First-principles data

[hybrid DFT (HSE06)] orthorhombic Bi2Se3 in Pnma, Se on Bi's site, site 4c at 0.01 0.25 0.17: ε(-/+) − E_v = 0.74 eV, E_c − ε(-/+) = 0.79 eV
[hybrid DFT (HSE06)] 2H-MoS2 in P63/mmc, vacancy of Mo next to interstitial H (remark: v_Mo–H_i(-3) may not be converged): ε(3-/2-) − E_v = 1.40 eV, E_c − ε(3-/2-) = 0.04 eV
[DFT (r2SCAN)] β-Si3N4 in P63/m, Si vacancy (remark: v_Si can rearrange into a lower defect): ε(-/0) − E_v = 0.64 eV, ε(2-/-) − E_v = 1.14 eV, ε(3-/2-) − E_v = 2.12 eV
[r²SCAN with HSE06 band edges] barium digermanate (BaGe2O5) in Cmce, O-site Cl (Cl_{O}), 8e (0.25, 0.25, 0.25): ε(0/+) − E_v = 3.88 eV, E_c − ε(0/+) = 0.02 eV
[r²SCAN with HSE06 band edges] Sr3BO3P in P63/mmc, antisite P on the O sublattice (P_{O}) (remark: further charges may be stable): ε(+/3+) − E_v = 0.42 eV, E_c − ε(+/3+) = 2.49 eV, ε(-/+) − E_v = 1.65 eV, E_c − ε(-/+) = 1.26 eV
[r²SCAN with HSE06 band edges] Be2GeSiAs4 in I-4, Al on Be's site, site 2c at 0 0.5 0.25: ε(0/+) − E_v = 1.22 eV, E_c − ε(0/+) = 0.03 eV
[hybrid DFT (HSE06)] ordered ZnSe0.25S0.75 in R3m, antisite Se on the Zn sublattice (Se_{Zn}), Wyckoff position 3a (0, 0, 0.5) (remark: further charges may be stable): ε(0/+) − E_v = 0.28 eV, E_c − ε(0/+) = 2.44 eV, ε(-/0) − E_v = 1.74 eV, E_c − ε(-/0) = 0.98 eV, ε(2-/-) − E_v = 1.97 eV, E_c − ε(2-/-) = 0.75 eV
[hybrid DFT (HSE06)] YAl7N8 in Cm, interstitial N: ε(2+/3+) − E_v = 0.28 eV, E_c − ε(2+/3+) = 4.25 eV, ε(-/0) − E_v = 2.37 eV, E_c − ε(-/0) = 2.16 eV, ε(3-/-) − E_v = 4.34 eV, E_c − ε(3-/-) = 0.18 eV
[r²SCAN with HSE06 band edges] Cu2AgPS4 in Pmn21, Cu-site Mg (Mg_{Cu}) (remark: further charges may be stable): ε(-/+) − E_v = 1.98 eV, E_c − ε(-/+) = 0.44 eV
[DFT (r2SCAN)] alpha-quartz germanium(IV) oxide in P3121, O-site vacancy (V_{O}) (remark: at or just beyond a band edge in HSE06): ε(-/0) − E_v = 4.67 eV
[hybrid DFT (HSE06)] monoclinic hafnium(IV) oxide, Lu–Ca complex (Lu_{Hf}–Ca_{Hf}) (remark: the host may rearrange around Ca_Hf–Lu_Hf(-1)): ε(3-/-) − E_v = 1.62 eV, E_c − ε(3-/-) = 4.06 eV
[r²SCAN+rVV10 with HSE06 band edges] GaCuTeSe in Cc, H interstitial (H_{i}) (remark: further charges may be stable): ε(-/+) − E_v = 0.66 eV, E_c − ε(-/+) = 0.70 eV